Simulation summary

PBEsol+DMFT at 600 K with a fixed double counting gives Ca3Ni7C2 (R-3m) a magnetic-ion contribution to the states at the poorer edge of the DMFT gap (0 if there is no gap or a wide band sets it) of 0.00 %.
r²SCAN+rVV10 predicts that C12H19NNiSi (P-1) has a ⟨V_Bader⟩(N) of 15.6 Å3, a ⟨V_Bader⟩(H) of 7.2 Å3, a ⟨V_Bader⟩(Ni) of 15.7 Å3, a ⟨V_Bader⟩(Si) of 7.1 Å3 and a ⟨V_Bader⟩(C) of 10.9 Å3.
r²SCAN+rVV10 predicts that ordered Ta1.5Nb0.5Se (P4mm) has an unscreened Drude plasma frequency ħω_p of 2.87 eV, a minimum principal-axis bare plasma energy ħω_p,min of 2.09 eV, a lowest plasmon frequency of 21.73 eV, a plasmonic figure of merit −ε′/ε″ at 633 nm of 0.12, a solar energy absorption of an opaque layer of 45 % and a luminous transmittance of a 10 nm thick film of 30 %.
r²SCAN+U predicts that Fe5P6TeO24 (P1) has a nearest-neighbour bond length d(P–O) of 1.50 Å, a nearest-neighbour bond length d(Fe–O) of 1.93 Å and a nearest-neighbour bond length d(Te–O) of 2.05 Å.
r²SCAN+U gives ZnFeAlO4 (Imma) an average phonon frequency of the Zn atoms of 192 1/cm, an average phonon frequency of the Fe atoms of 265 1/cm, an average phonon frequency of the Al atoms of 404 1/cm and an average phonon frequency of the O atoms of 484 1/cm.
r2SCAN gives Tl2HgSiSe4 (I-42m) a no of 2.874 and a refractive index for polarisation parallel to the c-axis of 3.064.
r²SCAN+U predicts that Cs3Mn3V4O16 (P-1) has a bulk modulus of 38 GPa.
r2SCAN gives Pb2GeO4 (Pmc21) a computed band gap of 0.53 eV.
r²SCAN+rVV10 with HSE06 band edges gives Al(111) [Fm-3m] on top of Bi2GeTe4(0001) [R-3m] (remark: this method failed a lab check: a barrier's change between two metals on one substrate) a p-SBH of 0.767 eV.
HSE06 predicts that Sr6HfO8 (Fm-3m) has a computed band gap of 5.12 eV.
r²SCAN shifted to the HSE06 gap+SOC predicts that C6H8Cl2O4Pb2 (P21/c) has an index of refraction for 589 nm light polarized perpendicular to the bc-plane of 1.94, a refractive index along the b axis at 589 nm of 1.96 and a refractive index along the c axis at 589 nm of 2.13.
HSE12 predicts that Sc9SbGe6 (P-31m) (far pair) (remark: doubtful: it includes the strain energy of another functional's geometry) has a pair interaction energy (negative = attractive) of 0.420 eV.
HSE06 predicts that MgNi3F8 (R-3m) has a computed band gap of 6.07 eV.
r2SCAN predicts that Ti4CSb2 (I4/mmm) has a computed electronic band gap Eg with SOC included of 0.00 eV.
r2SCAN predicts that TiCoRhCu (Pmmm) has a (ρλ)_max (worst transport axis) of 32.0 ×10⁻¹⁶ Ω m² and a current spin polarization of -50 %.
HSE06 gives LiZr2N3 (Cmcm) a volume of 13.7 Å³ per atom.
HSE06 predicts that V_Se in Ge4Se9 (Pca21) (crystallographic site 4a located at 0.15, 0.3, 0.09) (remark: further charges may be stable) has an E(0/1-) - E_VBM of 1.96 eV, an E_CBM - E(0/1-) of 0.39 eV, an E(1-/2-) - E_VBM of 1.98 eV and an E_CBM - E(1-/2-) of 0.37 eV.
r2SCAN gives Zr2Co3Sn2 (R3m) a bulk modulus of 134 GPa.
HSE06 gives ScInN2 (Pna21) a formation energy from the elements of -0.85 eV atom⁻¹.
r²SCAN and r²SCAN+rVV10 gives Ba2AlGeP (P21/m) a static εr of 23.4.
HSE06 predicts that Mg5Re2H12 (R-3m) has a computed direct band gap of 2.97 eV and a computed electronic band gap Eg with SOC included of 2.73 eV.
r2SCAN gives SrNi4B (P6/mmm) an unscreened plasma frequency of 2.67 eV, a vF,rms of 2.81 ×10⁵ m/s, a bulk resistivity × electron mean free path of 21.0 ×10⁻¹⁶ Ω m², a plasma frequency along the direction where it is lowest of 2.56 eV, a largest principal plasma frequency of 2.87 eV and a ρλ along the most favorable axis of 18.3 ×10⁻¹⁶ Ω m².
HSE06 gives TiIrRhCd (F-43m) a formation energy from the elements of -0.65 eV atom⁻¹.
HSE06 predicts that Sc_Hf–Mg_Hf in monoclinic HfO2 (P21/c) (remark: the host may rearrange around Mg_Hf–Sc_Hf(+2); the host may rearrange around Mg_Hf–Sc_Hf(+1)) has an E(2+/1+) - E_VBM of 0.37 eV and an E_CBM - E(2+/1+) of 5.32 eV.
r²SCAN with HSE06's shift gives a-SnO2-Ga2O3-ZnO (molar ratio 68.5:12.4:19.1) (remark: a learned potential made the glass) an index of refraction at 633 nm of 2.051.
r²SCAN+rVV10 shifted to the HSE06 gap gives NaLi2TlBr6 (R3) a computed excess of the optical onset over the energy gap of 0.05 eV, a direct optical absorption onset E_onset at 10 μm⁻¹ of 2.85 eV, a direct contribution to the absorption coefficient at 589 nm of 0.00 per μm and an ideal PCE at 0.5 μm absorber thickness (direct transitions only) of 9.8 %.
r2SCAN predicts that MnP3 (Pnma) has an elastic constant C11 of 333 GPa, an elastic constant C12 of 34.8 GPa, an elastic constant C13 of 57.2 GPa, an elastic constant C22 of 117 GPa, an elastic constant C23 of 91.5 GPa and an elastic constant C33 of 283 GPa.
r²SCAN+rVV10 predicts that Ca6CuN (C2/m) has an unscreened Drude plasma frequency ħω_p of 2.84 eV, a minimum principal-axis bare plasma energy ħω_p,min of 2.64 eV, a lowest plasmon frequency of 9.70 eV, a plasmonic figure of merit −ε′/ε″ at 633 nm of 0.95, a solar energy absorption of an opaque layer of 40 % and a luminous transmittance of a 10 nm thick film of 64 %.
r²SCAN+rVV10 with HSE06 band edges predicts that C2/m Nb2Se(001) on Fd-3m C(110) (remark: this method failed a lab check: a barrier's change between two metals on one substrate) has an n-SBH of 4.15 eV and a p-SBH of 1.16 eV.
r²SCAN+rVV10 shifted to the HSE06 gap predicts that PaHTeSe (R3m) has a computed excess of the optical onset over the energy gap of 0.41 eV, a direct optical absorption onset E_onset at 10 μm⁻¹ of 2.21 eV, a direct contribution to the absorption coefficient at 589 nm of 2.2 per μm and an ideal PCE at 0.5 μm absorber thickness (direct transitions only) of 16.4 %.
r²SCAN+rVV10 predicts that ordered RbLiSe0.5S0.5 (P4mm) has a conduction-band effective mass parallel to the ab plane of 0.35 m_0 and an electron effective mass along the c axis of 0.29 m_0.
r²SCAN+U predicts that CoSO4 (Cmcm) has a rigidity modulus of 44 GPa and a Young modulus of 111 GPa.